DFT results

Q: What does r2SCAN+rVV10 give for RbCdCl2F (P4/mmm, No. 123)?
A: The energy above hull is 33 meV/atom, the cohesive energy is 3.24 eV/atom and the density is 4.00 g/cm³.

Task: estimate the r2SCAN+rVV10 result for TiN (001) on a MoB (110) (α-MoB type) substrate.
Answer: work of separation 2.28 J/m², work of adhesion (at most twice the metal's surface energy) 2.28 J/m², contact angle 74 degrees and spacing 2.04 Å

Task: estimate the HSE06 result for In2SbAs (P4/mmm, No. 123).
Answer: density of states within about 0.4 eV of the Fermi level 0.478 states/eV per atom, highest zone-centre vibration of the computed cell 157.3 cm⁻¹ and energy of mixing from InAs and InSb in the Fm-3m structure 44.67 meV/atom

Task: estimate the r2SCAN-L result for ZrTiSi (P-62m, No. 189).
Answer: calculated band gap 0.00 eV

Q: What does r2SCAN give for TaPt3 (Pmmn, No. 59)?
A: The shear modulus is 97 GPa and the Young's modulus is 260 GPa.

Task: estimate the r2SCAN result for Mn3Sc3Se8 (R-3m, No. 166).
Answer: field gradient Vzz (Sc) 1.05 ×10²¹ V/m², field gradient's asymmetry (Sc) 0.76, quadrupole coupling size (Sc) 5.60 MHz and highest NQR line (Sc) 1.13 MHz

Q: What does r2SCAN+rVV10 give for Pb2HgO2Br2 (C2/m)?
A: The energy above hull is 0.0 meV/atom, the cohesive energy is 3.29 eV/atom, the density is 8.33 g/cm³ and the formation energy with spin-orbit coupling is -0.975 eV/atom.

Q: What does HSE06+SOC give for p-type transport in TaSbO4 (Pnna, No. 52)?
A: The Seebeck coefficient at 300 K (doping 1e+18 per cm³) is 704 μV/K, the Seebeck coefficient at 300 K (doping 1e+19 per cm³) is 505 μV/K, the Seebeck coefficient at 300 K (doping 1e+20 per cm³) is 306 μV/K and the Seebeck coefficient at 300 K (doping 1e+21 per cm³) is 109 μV/K.

Q: What does r2SCAN give for CrTh2N3 (Immm, No. 71) (remark: metallic, and in good metals electrons carry most of the heat)?
A: The bulk over shear modulus is 1.72, the longitudinal sound speed is 5.78 km/s, the transverse sound speed is 3.31 km/s, the mean sound speed is 3.67 km/s, the Debye temperature is 447 K and the minimum lattice thermal conductivity is 1.2 W/(m K).

Q: What does r2SCAN+rVV10 give for LaHgAsO (P4/nmm, No. 129)?
A: The calculated smallest direct gap is 0.382 eV.

Q: What does PBEsol+DMFT give for CrAl3 (I4/mmm, No. 139) (remark: not the ground state)?
A: The largest lasting moment of a d shell in the paramagnet is 2.033 μB and the largest instantaneous moment of a d shell is 2.683 μB.

Task: estimate the r2SCAN result for Ba2Ga2SiO7 (P21).
Answer: bulk over shear modulus 2.19, longitudinal sound speed 5.57 km/s, transverse sound speed 2.97 km/s, mean sound speed 3.31 km/s, Debye temperature 396 K and minimum lattice thermal conductivity 1.0 W/(m K)

Task: estimate the r2SCAN result for YSc2Ni4Si4 (Immm, No. 71).
Answer: plasma frequency 2.72 eV, rms Fermi velocity 3.30 ×10⁵ m/s, resistivity times mean free path 24.1 ×10⁻¹⁶ Ω m², lowest plasma frequency 2.00 eV, highest plasma frequency 3.38 eV and resistivity times mean free path along best axis 17.5 ×10⁻¹⁶ Ω m²

Task: estimate the MS2 result for NiCu3Ag2 (P-3m1).
Answer: calculated band gap 0.00 eV

Task: estimate the r2SCAN result for Sc3NbPd12 (P4/mmm, No. 123).
Answer: mean Bader basin volume (Sc) 9.9 Å³, mean Bader basin volume (Nb) 12.7 Å³ and mean Bader basin volume (Pd) 17.2 Å³

Q: What does HSE06 give for CoFeBrCl4 (C2/m)?
A: The sizes of the largest moments within atomic spheres (Fe) is 3.87 μB, the sizes of the largest moments within atomic spheres (Co) is 2.62 μB and the sizes of the largest moments within atomic spheres (Cl) is 0.20 μB.

Task: estimate the r2SCAN+rVV10 result for amorphous Ge29Si18Se53 (remark: a learned potential made the glass; this method failed its lab check; its conductivities tend to be low).
Answer: Allen-Feldman thermal conductivity at 300 K 0.171 W/(m K) and thermal diffusivity at 300 K 0.125 mm²/s

Task: estimate the PET-MAD-S 1.6 (machine-learned potential) result for HfTiAl2 (P4/mmm) (+3% shear strain between [001] and [110]).
Answer: energy relative to the unstrained cell 5.176 meV/atom and shear stress 3.210 GPa

Task: estimate the r2SCAN result for TaMn2FeC (P4/mmm, No. 123).
Answer: resistivity times mean free path along worst axis 23.6 ×10⁻¹⁶ Ω m² and spin polarisation of current -4 %

Q: What does r2SCAN+SOC give for V6Al2Sn (C2/m, No. 12)?
A: The magnetic anisotropy energy is 0.020 meV per magnetic atom.

Task: estimate the r2SCAN result for amorphous Fe64B23Y13 (remark: a learned potential made the glass).
Answer: density 6.46 g/cm³

Task: estimate the r2SCAN result for CaGdPd4In2 (P-6m2, No. 187).
Answer: electrons per atom (filled shells, Gd 5d) 2.0, band centre from the Fermi level (filled shells, Gd 5d) -2.62 eV, electrons per atom (filled shells, Gd 4f) 7.1, band centre from the Fermi level (filled shells, Gd 4f) -5.46 eV, electrons per atom (filled shells, Pd 4d) 9.4 and band centre from the Fermi level (filled shells, Pd 4d) -3.05 eV

Q: What does r2SCAN+rVV10 give for CsCuHgSe2 (Cmme)?
A: The electron density of states mass is 0.33 m_e, the effective density of conduction states at 300 K is 4.8e+18 per cm³, the distance to the next conduction band is 0.12 eV, the hole mass is 1.0 m_e, the hole density of states mass is 1.0 m_e and the effective density of valence states at 300 K is 2.5e+19 per cm³.

Q: What does r2SCAN give for Nb4C2SbS (P-6m2, No. 187)?
A: The electrons per atom (filled shells, Nb 4d) is 4.1, the band centre from the Fermi level (filled shells, Nb 4d) is -3.75 eV, the electrons per atom (filled shells, C 2p) is 3.2, the band centre from the Fermi level (filled shells, C 2p) is -4.78 eV, the electrons per atom (filled shells, Sb 5s) is 1.5 and the band centre from the Fermi level (filled shells, Sb 5s) is -10.25 eV.